Computed values

| Formula | Space group | Theory | Minimum gallium–tellurium bond distance d_min [angstrom] | Minimum calcium–tellurium bond distance d_min [angstrom] | Minimum rubidium–tellurium bond distance d_min [angstrom] |
|---|---|---|---|---|---|
| RbCaGaTe₃ | Cmcm | r2SCAN+rVV10 | 2.58 | 3.15 | 3.68 |